Calculated properties

| crystal | symmetry | system | functional | E_f [eV] |
|---|---|---|---|---|
| Li3H3N2 | Pm | neutral N interstitial, 32-atom cell, from the pure elements | DFT (r2SCAN) | 1.99 |